PET-OMAD-S (machine-learned potential) gives Al₂Mo [P4/mmm, tetragonal] a bulk modulus of 112 GPa.
VASP (PBEsol with hybrid band edges) gives phosphorus-doped ZnTe with a dopant concentration of 10^19.6 cm⁻³, annealed at 400 °C after growth at 1000 °C, an anion share of 0.2 and a hydrogen partial pressure of 10^0 bar a log10 of the holes per cm³ of 19.55, a log10 of the compensating charge per cm³ of 18.66, a log10 of the solubility per cm³ of 19.41 and a supersaturation of 0.0946 eV.
HSE06 gives Tl3AsO4 [P63] a calculated least direct gap of 3.58 eV and a calculated band gap with spin-orbit coupling of 3.29 eV.
GW (G₀W₀@PBE) gives fluorite-type BaF₂ a calculated band gap of 9.70 eV. In experiments on it, the band gap is 10.5 eV.
r2SCAN predicts that the (100) surface of In2GaNAs2 [Imm2] (5.9 Å film) has a calculated band gap of 0.91 eV.
r2SCAN gives LuCo₅ [F4̄3m, cubic] a net magnetic moment of 1.33 μB/atom.
VASP (PBE+U) predicts that the Na–O complex in Al₁₈Ga₁₈N₃₆ has a level above the valence edge of 1.429 eV, a barrier to hole capture of 0.473 eV, a DLTS peak temperature of 699 K and a radiative electron capture coefficient of 0.152 10⁻¹³ cm³/s.
GW (G₀W₀@PBE) gives SnGe3Se4 [Pm] a calculated smallest direct gap of 1.126 eV.
r2SCAN gives LaCoSi₃ [I4mm, tetragonal] a phonon-limited resistivity at 300 K along the best direction in r2SCAN of 26.31 μΩ cm.
PBE predicts that ZrVW [P4̄m2, tetragonal] has a net magnetic moment of 0.00 μB/atom.
rev-vdW-DF2 gives CdI2-type GeI₂ [P3̄m1, trigonal] a density of 5.06 g/cm³ and an energy above competing phases of -135 meV/atom.
r2SCAN+rVV10 gives Rb₄Tl₄ZnO₅ [I4̄, tetragonal] a net magnetic moment of 0.00 μB/atom.